First-principles data

PET-OMat-S (machine-learned potential) run on Nb3Ti3Ge2Si (P-62m, No. 189) finished: bulk elastic modulus = 160 GPa
r2SCAN+U run on CsAgFeCrV2O9 (P21/m, No. 11) finished: bulk elastic modulus = 50 GPa
r2SCAN+D3(BJ) run on C8H12O4 (P-1, No. 2) finished: bulk elastic modulus = 17 GPa
r2SCAN run on Hf2Pt (I4/mmm, No. 139) finished: bulk elastic modulus = 161 GPa
r2SCAN run on CuGa2AsSe2 (I-4m2) finished: bulk elastic modulus = 70 GPa
r2SCAN+rVV10 run on NbVTe2 (P2/c, No. 13) finished: bulk elastic modulus = 72 GPa
PBEsol run on Ir4Mg4AlB (C2/m, No. 12) finished: bulk elastic modulus = 137 GPa
PBEsol run on PdCu2Ag (P4/mmm) finished: bulk elastic modulus = 159 GPa
PBEsol run on Y2RuSi (Amm2, No. 38) finished: bulk elastic modulus = 91 GPa
r2SCAN run on Sc2WCoOs4B2 (P2/m, No. 10) finished: bulk elastic modulus = 263 GPa
r2SCAN+rVV10 run on LaY4As5 (C2/m, No. 12) finished: bulk elastic modulus = 80 GPa
r2SCAN run on simple cubic BaBiO3 finished: bulk elastic modulus = 122 GPa [lab value: BaBiO3 (C2/m): bulk modulus 157 GPa (high-pressure X-ray diffraction)]
r2SCAN run on Ti4AlSi7 (I-4m2) finished: bulk elastic modulus = 136 GPa
r2SCAN run on W2Co3Ir3 (Pm, No. 6) finished: bulk elastic modulus = 294 GPa
r2SCAN+rVV10 run on K6HgS4 (P63mc) finished: bulk elastic modulus = 25 GPa
r2SCAN run on FePdOTe (P4/nmm) finished: bulk elastic modulus = 85 GPa
r2SCAN run on ZrNbTc2 (Fm-3m, No. 225) finished: bulk elastic modulus = 216 GPa
r2SCAN run on Gd3PS3 (Pm-3m, No. 221) finished: bulk elastic modulus = 79 GPa
r2SCAN run on Li4Sn3 (Immm) finished: bulk elastic modulus = 37 GPa
r2SCAN run on Co3ZnSi2 (P4/mmm) finished: bulk elastic modulus = 209 GPa
r2SCAN run on Mg2CuAgSb2 (P-4m2, No. 115) finished: bulk elastic modulus = 71 GPa
MACE-MPA-0 (machine-learned potential) run on Mn2W5 (C2/m, No. 12) finished: bulk elastic modulus = 243 GPa
r2SCAN run on Mo4IrCoSi2 (P-4m2, No. 115) finished: bulk elastic modulus = 253 GPa
r2SCAN+rVV10 run on C11H12FIN4O3 (P1, No. 1) finished: bulk elastic modulus = 15 GPa